Simulation summary

According to PBEsol+DMFT, MgMoIr2 [P4/mmm] has a Sommerfeld coefficient γ of 5.444 mJ/(mol K²).

At the r²SCAN+rVV10 level, a-Al0.6La0.34Ta0.06O1.56 (remark: a learned potential made the glass) shows a vibrational entropy at 300 K of 2.21 k_B per atom and a ZPE of 76.2 meV atom⁻¹.

At the PBEsol+DMFT level, V4WC4N [R-3m] shows a Sommerfeld coefficient γ of 14.85 mJ/(mol K²).

According to r²SCAN, Ti5TaAl4 [P4/mmm] has an E_hull of 89 meV atom⁻¹, a crystal binding energy relative to isolated atoms of 4.87 eV per atom, a density of states at the Fermi energy of 0.61 per eV per atom, a band value of the electronic specific heat coefficient of 14.3 mJ/(mol K²), a D_calc of 5.32 g/cm^3 and an energy of formation including the spin-orbit interaction of -0.297 eV per atom.

According to r²SCAN+rVV10, Y3Bi2Se [P-3m1] has an E_hull of 18 meV atom⁻¹, a crystal binding energy relative to isolated atoms of 4.89 eV per atom, a density of states at the Fermi energy of 0.28 per eV per atom, a band value of the electronic specific heat coefficient of 4.02 mJ/(mol K²), a D_calc of 7.40 g/cm^3 and an energy of formation including the spin-orbit interaction of -1.407 eV per atom.

According to r²SCAN+rVV10, La4BiSbN [Cmcm] has an E_hull of 67 meV atom⁻¹, a crystal binding energy relative to isolated atoms of 5.13 eV per atom, a density of states at the Fermi energy of 0.46 per eV per atom, a band value of the electronic specific heat coefficient of 7.63 mJ/(mol K²), a D_calc of 7.18 g/cm^3 and an energy of formation including the spin-orbit interaction of -1.263 eV per atom.

According to r²SCAN, Ca6Pd3Pt [P2_1/m] has an E_hull of 77 meV atom⁻¹, a crystal binding energy relative to isolated atoms of 3.66 eV per atom, a density of states at the Fermi energy of 0.39 per eV per atom, a band value of the electronic specific heat coefficient of 9.3 mJ/(mol K²), a D_calc of 4.71 g/cm^3 and an energy of formation including the spin-orbit interaction of -0.602 eV per atom.

According to PBEsol+DMFT, MgNi5AsP [C2/c] has a Sommerfeld coefficient γ of 18.352 mJ/(mol K²).

At the PBEsol+DMFT level, the Pt2Ni (001) surface [I4/mmm] (22.0 Å film) shows a Sommerfeld coefficient γ of 19.302 mJ/(mol K²).

According to r²SCAN, GaGeO3 [P-31m] has a vibrational contribution to the entropy at 50 K of 3.5 J/(mol K), a vibrational contribution to the entropy at 100 K of 17.0 J/(mol K), a vibrational contribution to the entropy at 200 K of 52.0 J/(mol K), a vibrational contribution to the entropy at 298 K of 84.0 J/(mol K), a vibrational contribution to the entropy at 600 K of 157.0 J/(mol K) and a vibrational contribution to the entropy at 1000 K of 217.0 J/(mol K).

At the r²SCAN, harmonic level, monoclinic SrBiO3 shows a r2SCAN phonon entropy S_ph(298 K) of 139.0 J/(mol K), a r2SCAN maximum zone-center phonon frequency without the nonanalytic correction of 559 cm⁻¹, a frequency of the most unstable phonon mode from r2SCAN (negative, or 0 if all modes are stable) of 0 cm⁻¹, a lowest zone-centre optical mode frequency calculated with r2SCAN (negative if imaginary) of 60 cm⁻¹, a phonon DOS centroid (r2SCAN) of 245 cm⁻¹ and a r2SCAN ZPE of 45.6 meV atom⁻¹.

At the PBEsol+DMFT level, CoPt3Ni2 [Cmmm] shows a Sommerfeld coefficient γ of 62.88 mJ/(mol K²).

At the r²SCAN level, LiAcPd2Ge [I-4m2] shows an E_hull of 18 meV atom⁻¹, a crystal binding energy relative to isolated atoms of 4.18 eV per atom, a density of states at the Fermi energy of 0.55 per eV per atom, a band value of the electronic specific heat coefficient of 6.45 mJ/(mol K²), a D_calc of 8.58 g/cm^3 and an energy of formation including the spin-orbit interaction of -0.742 eV per atom.

At the PBEsol+DMFT level, Ti2NbFe [Cmmm] shows a Sommerfeld coefficient γ of 9.464 mJ/(mol K²).

According to r²SCAN, La2Pd4CuZn3 [P-4m2] has an E_hull of 45 meV atom⁻¹, a crystal binding energy relative to isolated atoms of 3.87 eV per atom, a density of states at the Fermi energy of 0.45 per eV per atom, a band value of the electronic specific heat coefficient of 10.6 mJ/(mol K²) and a D_calc of 8.42 g/cm^3.

At the r²SCAN level, W2NiP3 [C2/m] shows an E_hull of 45 meV atom⁻¹, a crystal binding energy relative to isolated atoms of 5.56 eV per atom, a density of states at the Fermi energy of 0.37 per eV per atom, a band value of the electronic specific heat coefficient of 5.28 mJ/(mol K²), a D_calc of 10.26 g/cm^3 and an energy of formation including the spin-orbit interaction of -0.417 eV per atom.